Calculations on BiInS3 (Pnma) (temperature: 600, bands: hse06, carriers: holes, doping: 19) with AMSET without the carriers' screening of phonons (r²SCAN's bands fitted to HSE06's, with spin-orbit coupling) yield a mobility of holes at 600 K by AMSET of 2 cm²/(V s), a mobility of holes at 600 K by AMSET along the second-best axis of 2 cm²/(V s), a share of polar phonons in the pure crystal's scattering of holes at 600 K of 96 %, a rate at which polar phonons scatter holes in the pure crystal at 600 K of 476.0 per ps, a mobility with 10¹⁹ holes per cm³ at 600 K by AMSET of 2 cm²/(V s) and a conductivity with 10¹⁹ holes per cm³ at 600 K by AMSET of 3 S/cm.

With AMSET without the carriers' screening of phonons (r²SCAN's bands fitted to HSE06's, with spin-orbit coupling), we obtain for RhSbSe (P213) a mobility of holes at 600 K by AMSET of 139 cm²/(V s), a Seebeck coefficient with 10¹⁹ holes per cm³ at 600 K by AMSET of 431 μV/K, a mobility of holes at 600 K by AMSET along the second-best axis of 139 cm²/(V s), a rate at which polar phonons scatter holes in the pure crystal at 600 K of 28.2 per ps, a share of polar phonons in the pure crystal's scattering of holes at 600 K of 88 % and a conductivity with 10¹⁹ holes per cm³ at 600 K by AMSET of 180 S/cm.

With AMSET without the carriers' screening of phonons (r²SCAN's bands fitted to HSE06's, with spin-orbit coupling), we obtain for Cu4MgNb2Te8 (C222) (temperature: 600, bands: hse06, carriers: holes, doping: 19) a mobility of holes at 600 K by AMSET of 42 cm²/(V s), a mobility of holes at 600 K by AMSET along the second-best axis of 41 cm²/(V s), a share of polar phonons in the pure crystal's scattering of holes at 600 K of 95 %, a rate at which polar phonons scatter holes in the pure crystal at 600 K of 48.8 per ps, a mobility with 10¹⁹ holes per cm³ at 600 K by AMSET of 27 cm²/(V s) and a conductivity with 10¹⁹ holes per cm³ at 600 K by AMSET of 43 S/cm.

With AMSET without the carriers' screening of phonons (r²SCAN's bands fitted to HSE06's, with spin-orbit coupling), we obtain for Cu2Al2Te3Se (C2) a mobility of holes at 600 K by AMSET of 54 cm²/(V s), a peak power factor with holes at 600 K by AMSET of 20.2 μW/(cm K²), a Seebeck coefficient with 10¹⁹ holes per cm³ at 600 K by AMSET of 381 μV/K, a peak figure of merit with holes at 600 K for an assumed lattice of 0.73, a mobility of holes at 600 K by AMSET along the second-best axis of 49 cm²/(V s) and a rate at which polar phonons scatter holes in the pure crystal at 600 K of 49.4 per ps.

With AMSET without the carriers' screening of phonons (r²SCAN's bands fitted to HSE06's, with spin-orbit coupling), we obtain for Cu2InAlS4 (I-4) a mobility of holes at 600 K by AMSET of 8 cm²/(V s), a peak power factor with holes at 600 K by AMSET of 20.4 μW/(cm K²), a Seebeck coefficient with 10¹⁹ holes per cm³ at 600 K by AMSET of 540 μV/K, a peak figure of merit with holes at 600 K for an assumed lattice of 0.82, a mobility of holes at 600 K by AMSET along the second-best axis of 8 cm²/(V s) and a rate at which polar phonons scatter holes in the pure crystal at 600 K of 152.1 per ps.